Calculated properties

[DD-RSH-CAM] cinnabar (HgS) (P3_221, No. 154), S_Hg (remark: further charges may be stable): charge-state transition level (0/2+) referenced to the VBM = 0.72 eV, charge-state transition level (0/2+) under the CBM = 1.63 eV
[DFT (PBEsol)] AgCu8(10-11) surface (R-3, No. 148), t_film = 15.1 Å: WF = 4.5 eV
[PBEsol+DMFT] SrMnGa2Ge (P2/m, No. 10): largest paramagnetic-state d-shell local moment at long times = 0.809 μ_B, largest instantaneous d-shell magnetic moment = 2.119 μ_B
[r2SCAN meta-GGA] NaGe2N3 (Cmc2_1, No. 36), T = 600 K: phononic part of the thermal conductivity = 13 W/(m·K), lattice thermal conductivity without isotope scattering = 13 W/(m·K), κL at 100 nm grain size = 7.7 W/(m·K), phonon thermal diffusivity = 4.3 mm²/s, ρc_v = 3.06 MJ/(m³ K), anharmonic phonon line width in % of frequency (heat-capacity-weighted average) = 1.7
[r2SCAN + SOC] MgBeSn2P4 (I-4, No. 82): intrinsic Seebeck coefficient at 900 K with DOS scattering = -313 uV/K
[r2SCAN+U] CaInPuBr6 (P-31c, No. 163): Br 4p PDOS per atom integrated over occupied states = 5.5, band center ε_4p − E_VBM of occupied Br states = -2.26 eV
[r2SCAN meta-GGA] beta-Y2NCl3 (C2/m, No. 12), T = 600 K: phonon frequency below which 50% of the heat is carried = 54 cm^-1, phonon frequency below which 90% of the heat is carried = 176 cm^-1
[r2SCAN meta-GGA] Th6Mn23-type Zr6Fe23: formation energy = -0.1 eV atom⁻¹
[r2SCAN meta-GGA] MnRuAl12 (Amm2, No. 38): elastic constant C11 = 173 GPa, elastic constant C12 = 58.6 GPa, elastic constant C13 = 68.0 GPa, elastic constant C22 = 258 GPa, elastic constant C23 = 39.3 GPa, elastic constant C33 = 214 GPa
[r2SCAN+rVV10] ordered RbNa0.5Li0.5Se (Ibam, No. 72): ⟨q_Bader⟩(Rb) = 0.76 e, ⟨q_Bader⟩(Na) = 0.81 e, ⟨q_Bader⟩(Li) = 0.88 e, ⟨q_Bader⟩(Se) = -1.61 e
[r2SCAN meta-GGA] Ta3MoMn8 (P3m1): tantalum 5d density of states at the Fermi energy per eV per tantalum atom = 0.81, molybdenum 4d density of states at the Fermi energy per eV per molybdenum atom = 0.76, manganese 3d density of states at the Fermi energy per eV per manganese atom = 0.49
[r2SCAN meta-GGA] CaPt4Zn8 (I4/mmm, No. 139): L* (CIELAB colour) = 85, color coordinate a* = 0.00, CIELAB yellow-blue coordinate b* = 15, C* (CIELAB color) = 15